Calculated properties

LaAgZnGe2 in I-4m2 by r2SCAN → volume 20 Å³/atom
Tl2SnF2BrCl3 in C2 by LDA → harmonic average of the effective mass of holes over crystal directions 0.742 m_e
Sc10As3Se3 in P-62m by r2SCAN → Se 4p orbital occupancy per atom 4.6, selenium 4p band centre (filled states only, Fermi level at zero) -5.48 eV
Y2OS2 in P21/c, point defect F_S, 4e site (0.18, 0.63, 0.58) by r2SCAN with HSE06 band edges → (0/+) defect level above the top of the valence band 3.48 eV, (0/+) defect level below the bottom of the conduction band 0.10 eV